DFT results

* In6BiSb2Te2Se (C2/m): PET-MAD-S 1.6 (machine-learned potential) conventional cell volume 686.2 Å³, number of formula units Z 2
* cubic Ti3Sb: PBE conventional cell volume (8 atoms) 142.3 Å³
* Cu2CdSnSeS3 (P1, #1): SevenNet-l3i5 (machine-learned potential) cell volume (8 atoms) 181.0 Å³
* WHfS2Se2 (Pm, #6): r2SCAN+D3(BJ) unit cell volume 254.7 Å³, number of formula units Z 2, volume per atom 21.23 Å³
* GaMo4S8 (F-43m, #216): PBE unit cell volume 945.4 Å³, number of atoms in the cell 52
* KNaSmTaO5 (P4/nmm, #129): r²SCAN unit cell volume 266.4 Å³, number of atoms in the cell 18
* BaRe2P2 (I4/mmm, #139): r²SCAN volume of the conventional unit cell (Z = 2) 204.5 Å³
* Hf6Zr2C4N (C2/m): HISS unit cell volume (Z = 2) 392.3 Å³, volume per atom 15.09 Å³
* ScWRe (Imma): r²SCAN unit cell volume (Z = 4) 212.9 Å³, volume per atom 17.74 Å³
* ScTiCo4Ga6 (Amm2, #38): MACE-MPA-0 (machine-learned potential) cell volume V (Z = 2) 344.1 Å³
* ZnAg3 (Pm-3m, #221): PET-MAD-S 1.6 (machine-learned potential) conventional cell volume 66.14 Å³, number of atoms in the cell 4
* AgLiTa2S6 (Cmmm, #65): r²SCAN unit-cell volume (Z = 2) 401.8 Å³
* Sr3Ge2O7 (P21/c, #14): r2SCAN+rVV10 unit cell volume (48 atoms) 773.3 Å³
* ScNiRhPd (Pmmm): r²SCAN unit cell volume (4 atoms) 57.64 Å³
* Cd6S2SeTe3 (C2/m, #12): PET-OMat-S (machine-learned potential) unit cell volume 606.4 Å³, number of formula units Z 2
* CsRb2As (Fm-3m, #225): HSE12s volume of the unit cell (16 atoms) 632.5 Å³, volume per atom 39.53 Å³